{"compound": "hexagonal Fe6ErGe6", "space_group": "P6/mmm", "method": "r2SCAN", "G [GPa]": 83.8, "Young's modulus [GPa]": 207, "ν": 0.23, "ρ [g/cm^3]": 8.45, "bulk modulus of elasticity [GPa]": 129, "AU": 0.30}
{"compound": "tetragonal CuPt9Co2", "space_group": "P4/mmm", "method": "r2SCAN", "G [GPa]": 90.6, "Young's modulus [GPa]": 242, "ν": 0.33, "ρ [g/cm^3]": 18.5, "bulk modulus of elasticity [GPa]": 243, "AU": 0.29}
{"compound": "Na2BaMgI6", "space_group": "P21", "method": "r2SCAN", "G [GPa]": 6, "Young's modulus [GPa]": 17}
{"compound": "tetragonal Ga2Ba5As", "space_group": "I4/mcm", "method": "r2SCAN", "G [GPa]": 13.1, "Young's modulus [GPa]": 33.3, "ν": 0.27, "ρ [g/cm^3]": 4.88, "bulk modulus of elasticity [GPa]": 24.0, "AU": 0.32}